MnAl (Pm-3m) was studied in GGA-PBEsol, where its unit cell volume equals 24.76 Å³ and its number of formula units Z equals 1. Within MACE-MPA-0 (machine-learned potential), monoclinic Y4Hf2As5P (#8) is found to have a cell volume (24 atoms) of 539.0 Å³. TiSiN2O (Cc) was studied in GGA-PBE, where its unit cell volume (Z = 4) equals 287.9 Å³. Within AM05, AlAs (aluminum arsenide) is found to have a unit cell volume of 184.2 Å³ and a number of atoms in the cell of 8. Li3As (Fm-3m) was studied in SevenNet-0 (machine-learned potential), where its unit cell volume equals 229.3 Å³, its number of formula units Z equals 4 and its volume per atom equals 14.33 Å³. Within r2SCAN+SOC, Ti4CdSiC2 (P-6m2) is found to have a cell volume of 111.0 Å³, a number of formula units Z of 1 and a volume per atom of 13.88 Å³. Within PET-MAD-S 1.6 (machine-learned potential), ZnHfP2 (R3m) is found to have a unit cell volume (hexagonal axes) of 270.5 Å³ and a number of formula units Z of 3. Within GGA-PBE, cubic Ce2CoZrO6 (#225) is found to have a volume of the conventional unit cell (40 atoms) of 503.5 Å³.